Computed values

ScZr2 in P6_3/mmc, no. 194 was studied in r2SCAN meta-GGA, where its volume of the unit cell (6 atoms) equals 143.1 Å³ and its volume per atom equals 23.85 Å³.
TaMoCo4 in P-3m1, no. 164 was studied in r2SCAN meta-GGA, where its volume of the conventional unit cell (12 atoms) equals 150.9 Å³ and its volume per atom equals 12.58 Å³.
Within r2SCAN meta-GGA, ScOs2 in P63/mmc is found to have a unit-cell volume (Z = 4) of 198.1 Å³.
Within HSE06 hybrid DFT, MgZr3O in Pm-3m is found to have a unit cell volume of 90.51 Å³ and a number of formula units Z of 1.
Within DFT-LDA, NaBaZrBiO6 in F-43m, no. 216 is found to have a conventional cell volume (Z = 4) of 563.1 Å³.
diamond cubic Si in Fd-3m was studied in DFT (PBEsol), where its unit-cell volume equals 161.0 Å³ and its number of atoms in the cell equals 8.
Sr2Cu3O4Cl2 in I4/mmm, no. 139 was studied in DFT (PBE), where its volume of the unit cell (22 atoms) equals 395.8 Å³.
YScB4 in Pmmm, no. 47 was studied in DFT-LDA, where its volume of the conventional unit cell equals 63.47 Å³, its number of formula units Z equals 1 and its volume per atom equals 10.58 Å³.
Within HSE06 hybrid DFT, Rb3Cs3Cd6AsP5 in P31m, no. 157 is found to have a conventional cell volume of 578.4 Å³ and a number of formula units Z of 1.
Cd2SnSiAs4 in I-4, no. 82 was studied in r2SCAN meta-GGA, where its unit-cell volume (16 atoms) equals 417.6 Å³ and its volume per atom equals 26.10 Å³.
Within DFT (PBEsol), Pt2In3 in P-3m1 is found to have a unit cell volume (5 atoms) of 99.07 Å³.
K8NaLi3As4 in Imm2, no. 44 was studied in DFT (PBEsol), where its volume of the unit cell equals 946.0 Å³ and its number of formula units Z equals 2.